First-principles data

Compound  Symmetry  System  expt.  Method  Remark  Result
LaAsO4  I41/a  (001) surface, ending in 2 O over LaAs  -  DFT-r2SCAN  -  surface formation energy 0.78 J m-2
SnAl2Ga3La3O14  P321  CB electrons  -  HSE06 + SOC  -  thermopower S with 1e+18 carriers/cm³ at 600 K -476 μV K⁻¹; thermopower S with 1e+19 carriers/cm³ at 600 K -282 μV K⁻¹; thermopower S with 1e+20 carriers/cm³ at 600 K -114 μV K⁻¹
double perovskite barium zinc tungstate  -  -  -  DFT-r2SCAN  -  E_form -2.71 eV/atom
LiTa3O8  C2/c  W on Ta's site, site 4e at 0 0.67 0.25  -  DD-RSH-CAM  -  (1+/0) CTL above the VBM 4.08 eV; (1+/0) CTL below the CBM 2.14 eV; (0/1-) CTL above the VBM 4.51 eV; (0/1-) CTL below the CBM 1.70 eV; (1-/2-) CTL above the VBM 5.14 eV; (1-/2-) CTL below the CBM 1.07 eV
Zn2HgCdS4  Ama2  -  -  Stillinger-Weber (force field)  -  volume per atom 22.3 Å^3/atom
CoGeOS  P21/m  -  -  r2SCAN+rVV10  -  nearest-neighbour Ge–O distance 2.02 Å; nearest-neighbour Co–S distance 2.24 Å
RuCrZrTa  P4mm  -  -  DFT (LDA)  doubtful: it includes the strain energy of another functional's geometry  E_form -0.20 eV/atom
Y6Bi3As2Te  C2/m  -  -  r2SCAN+rVV10  -  EFG V_zz (As) -1.47 ×10²¹ V/m²; EFG asymmetry (As) 0.46; absolute value of the nuclear quadrupole coupling constant of arsenic 11.1 MHz; highest ν_NQR(As) 5.74 MHz; EFG V_zz (Te) -3.79 ×10²¹ V/m²; EFG asymmetry (Te) 0.70
TiRe3S4Te4  R3m  -  -  DFT-PBEsol  -  E_form -0.56 eV/atom
monoclinic hafnium dioxide  P2_1/c  pair made of a substitutional sulfur impurity at the oxygen site and an interstitial copper atom  -  DFT-HSE06  the host may rearrange around S_O–Cu_i(+8); S_O–Cu_i(+8) may not be converged; a level of S_O–Cu_i may be missing  spin magnetic moment in the +8 charge state 1 μ_B
NiNb4P  P4/mcc  -  -  DFT-r2SCAN  -  calculated electronic band gap 0.00 eV
In2YCsI4Br2  P1  +2% strain applied along the [001] axis  -  DFT-PBEsol  -  lowest zone-center optical phonon frequency (negative if imaginary) 24.07 1/cm; mean clamped-ion dielectric constant 4.428; polarization-averaged long-wavelength refractive index 2.104
Co2La2SiC  Immm  -  -  DFT-r2SCAN  metallic, and in good metals electrons carry most of the heat  bulk/shear modulus ratio 2.93; longitudinal elastic wave velocity (v_l) 4.69 km s⁻¹; shear wave velocity 2.27 km s⁻¹; average sound velocity 2.55 km s⁻¹; characteristic Debye temperature Θ 288 K; minimum lattice thermal conductivity κ_min 0.74 W m-1 K-1
HfSiO4  I41/amd  at 20 GPa  -  HSE06+BSE  -  E_B of the lowest-lying direct exciton 1.000 eV; E_opt (first bright exciton) 6.667 eV; n(589 nm) with excitonic effects 2.045
Rh2SrB2  Fddd  spin-orbit: if heavy  -  r2SCAN with the coupling to phonons  -  γ (r2SCAN, with SOC correction if any) 2.35 mJ/(mol K²)
D022 Pd3V  -  substitutional titanium impurity at the vanadium site, 1 of 8 replaced  -  DFT-r2SCAN  -  average DOS within approximately ±0.4 eV of the Fermi level 0.827 states/eV per atom; degree of spin polarisation around E_F 32.30 %; largest local magnetic moment (spin contribution) 1.507 μ_B
V5Cr  Cmmm  -  -  DFT-r2SCAN  -  interband ε_2 at 3 eV 25; interband ε_2 at 5 eV 8.5
BiOF  Pnma  at 300 K  -  r2SCAN+rVV10  -  cubic anharmonic force as a percentage of the harmonic force at classical thermal displacements 16; percent of heat-carrying phonon scattering due to four-phonon processes 23; wave-like tunneling share of κ_L in percent 18
BaSb2F8  C2/m  -  -  r2SCAN+rVV10  -  nearest-neighbour Sb–F distance 1.98 Å; nearest-neighbour Ba–F distance 2.65 Å
RuAs3O9  P-1  -  -  DFT-r2SCAN  -  E_hull 67 meV per atom; cohesive energy 4.26 eV/atom; ρ 3.79 g/cm3
Ge2OF5  C2/m  -  -  DFT-r2SCAN  -  elastic tensor component C46 1.6 GPa
A15 Nb3Te  -  -  band gap = 0 eV (A15, a metal, no gap)  HSEsol  -  calculated electronic band gap 0.00 eV
GaAu2NiO4  P-3m1  -  -  r2SCAN+U  -  product of resistivity and electron mean free path along the least favourable axis 120 ×10⁻¹⁶ Ω m²
UY3Tl4Te8  R-3m  -  -  r2SCAN+rVV10  -  EFG V_zz (Y) -0.48 ×10²¹ V/m²; EFG asymmetry (Y) 0.13
CuAu5Ga4  C2/m  -  -  DFT-r2SCAN  -  N_3d(E_F) of Cu in states/(eV·Cu atom) 0.092; N_5d(E_F) of Au in states/(eV·Au atom) 0.086; N_4s(E_F) of Ga in states/(eV·Ga atom) 0.10; N_4p(E_F) of Ga in states/(eV·Ga atom) 0.38
Pd3Ni4V  I4/mmm  -  -  DFT-r2SCAN  -  T_C 102 K; magnetic transition temperature (MFA) 127 K; paramagnetic Curie temperature θ_p 127 K; bandwidth of spin-wave excitations 135 meV
CoTiSi  Pnma  +2% strain applied along the [100] axis  -  WC  -  average DOS within approximately ±0.4 eV of the Fermi level 0.755 states/eV per atom
Nb3Te2  I4/mmm  -  -  DFT-r2SCAN  -  T_c (μ* = 0.10) 2.0 K; T_c (μ* = 0.16) 0.59 K
BaCuInF7  C2/c  neutral Ba vacancy, Ba-rich  -  DFT-r2SCAN  -  unrelaxed defect formation energy 14.03 eV
HfTiO4  I41/a  N on O's site, in the growth that favours it most  -  r2SCAN with HSE06 band edges  further charges may be stable  formation energy (charge +3, Fermi level at VBM) -2.73 eV; formation energy (charge 0, Fermi level at VBM) 2.42 eV; formation energy (charge -1, Fermi level at VBM) 4.13 eV
UAcCa2S6  R3  -  -  DFT-HSE06  -  calculated min. direct gap 2.79 eV
strontium nitride fluoride  R-3m  -  -  DFT-r2SCAN  -  phonon contribution to the Helmholtz free energy (T = 50 K) 36 meV per atom; phonon contribution to the Helmholtz free energy (T = 100 K) 33 meV per atom; phonon contribution to the Helmholtz free energy (T = 200 K) 16 meV per atom; phonon contribution to the Helmholtz free energy (T = 298 K) -11 meV per atom; phonon contribution to the Helmholtz free energy (T = 600 K) -137 meV per atom; phonon contribution to the Helmholtz free energy (T = 1000 K) -362 meV per atom